Computed values

Within r2SCAN meta-GGA, Zr2SnN in P6_3/mmc is found to have a cell volume per atom of 17 Å³ per atom.